At the DFT (r2SCAN) level, ScIr2BeB (I4mm, no. 107) shows a total magnetic moment per formula unit of 0.00 μB.
At the DFT-PBEsol level, Fe2CoPd (P-6m2, no. 187) (remark: another spin order may be lower) shows a magnetic moment of 7.29 μB/formula unit.
According to r2SCAN+U, V3(PO4)4 (P21/c, no. 14) has a net magnetic moment of 3.00 μB/formula unit.
At the DFT (r2SCAN) level, Y10FeAl3 (P63/mmc, no. 194) shows a total magnetic moment of 0.00 μB per formula unit.
At the DFT (r2SCAN) level, Nb2BS MAX phase shows a total magnetic moment of 0.00 μB per formula unit.
At the DFT (r2SCAN) level, Ca5B4SeO14 (P4/mnc, no. 128) shows a net moment of 0.00 μB/formula unit.
According to DFT (r2SCAN), CeAlSi (I41md, no. 109) (remark: the magnetic order is undecided) has a total magnetic moment per formula unit of 1.0 μB.
At the HSE06+D3 level, Ga2SeS (P63mc, no. 186) shows a total magnetic moment of 0.00 μB per formula unit.
According to r2SCAN+rVV10, Ba2PtI2 (R-3m, no. 166) has a total spin moment of 0.00 μB/formula unit.
According to DFT (r2SCAN), Ca6Pt2In (Immm) has a total magnetic moment of 0.65 μB per formula unit.
At the HSE06+D3 level, MgSnP2 (I-42d, no. 122) shows a total spin moment of 0.00 μB/formula unit.
According to DFT-PBE, CuNiF4 (Cmmm, no. 65) (remark: doubtful; other calculations of this phase find no net moment) has a M_tot per f.u. of 2.31 Bohr magnetons.
At the hybrid DFT (HSE06) level, RaGe2O5 (P-1, no. 2) shows a net moment per formula unit of 0.00 μB.
According to hybrid DFT (HSE06), MnInNO (Pmc21, no. 26) (remark: not the ground state) has a total spin moment of 5.00 μB/formula unit.
According to DFT (r2SCAN), Li5PtO5 (C2/m, no. 12) has a total spin moment of 1.00 μB per formula unit.
At the TASK level, Mn2ZrWO8 (Cmmm, no. 65) (remark: not the ground state) shows a total magnetic moment per formula unit of 8.00 μB.